First-principles data

Q: What does GGA-PBEsol give for PdBiSe (P213)?
A: The N(E) within ~0.4 eV of EF is 0.412 states/eV per atom, the Voigt–Reuss–Hill shear modulus is 31.04 GPa, the polycrystalline Young's modulus (Hill) is 83.99 GPa, the C11 is 146.2 GPa, the C12 is 69.84 GPa and the C44 is 27.01 GPa.

Q: What does GGA-PBEsol give for Ta6AsP5 (P-62m, No. 189) (uniaxial strain ∥ [0001]: +3%)?
A: The N(E) within ~0.4 eV of EF is 0.306 states/eV per atom, the ΔE vs. the undeformed cell is 12.07 meV/atom and the uniaxial stress (tension positive) is 8.693 GPa.

Task: estimate the GGA-PBEsol result for P(N) in Ti2CN (R-3m, No. 166) (25% P substitution).
Answer: N(E) within ~0.4 eV of EF 0.342 states/eV per atom

Q: What does r2SCAN meta-GGA give for Co substituting for Ru in LaRu4P12 (Im-3) (1 in 8)?
A: The N(E) within ~0.4 eV of EF is 0.170 states/eV per atom.

Q: What does GGA-PBEsol give for Mg5Al3 (Amm2, No. 38)?
A: The N(E) within ~0.4 eV of EF is 0.419 states/eV per atom and the highest Gamma-point phonon wavenumber of the calculated cell is 297.9 cm-1.

Q: What does GGA-PBE give for ordered Sr0.5Ca0.5Ga4 (Cmmm, No. 65)?
A: The N(E) within ~0.4 eV of EF is 0.261 states/eV per atom, the highest Gamma-point phonon wavenumber of the calculated cell is 232.8 cm-1 and the energy relative to the composition-weighted average of SrGa4 and CaGa4 in their I4/mmm forms is 1.759 meV/atom.

Q: What does GGA-PBE give for fcc La (Fm-3m)?
A: The N(E) within ~0.4 eV of EF is 1.730 states/eV per atom.

Q: What does revPBE give for TaNb2N3 (C2/m, No. 12) (under 5 GPa pressure)?
A: The N(E) within ~0.4 eV of EF is 0.411 states/eV per atom.

Task: estimate the DFT-LDA result for AlB2As3 (P-6m2, No. 187).
Answer: N(E) within ~0.4 eV of EF 0.264 states/eV per atom

Task: estimate the WC result for N(C) in TiNbC2 (R-3m, No. 166) (1/14 substitution).
Answer: N(E) within ~0.4 eV of EF 0.329 states/eV per atom

Q: What does GGA-PBEsol give for TaMo (Pm-3m, No. 221)?
A: The N(E) within ~0.4 eV of EF is 0.674 states/eV per atom, the Voigt–Reuss–Hill shear modulus is 88.23 GPa, the polycrystalline Young's modulus (Hill) is 236.7 GPa, the highest Gamma-point phonon wavenumber of the calculated cell is 229.5 cm-1, the ΔH_mix from the Im-3m end members Mo and Ta is -191.1 meV/atom and the VRH Poisson's ratio is 0.341.

Task: estimate the LAK result for face-centered cubic Ti.
Answer: N(E) within ~0.4 eV of EF 1.484 states/eV per atom

Q: What does LAK give for TaV (Pm-3m, No. 221)?
A: The N(E) within ~0.4 eV of EF is 1.423 states/eV per atom.

Q: What does DFT-LDA give for P substituting for Si (site 1 of 3) in Sn2Pb3Si3 (P3m1) (8.33% P)?
A: The N(E) within ~0.4 eV of EF is 0.195 states/eV per atom.

Q: What does r2SCAN meta-GGA give for Fe (Fm-3m, No. 225) (remark: doubtful)?
A: The N(E) within ~0.4 eV of EF is 1.562 states/eV per atom.

Q: What does GGA-PBEsol give for Pd(Ni) in NiFe (R-3m, No. 166) (1/16 substitution)?
A: The N(E) within ~0.4 eV of EF is 1.067 states/eV per atom, the spin polarization ratio near the Fermi energy is -38.99 %, the total spin magnetic moment of the cell is 50.4 μ_B and the maximum site-projected spin moment is 2.507 μ_B.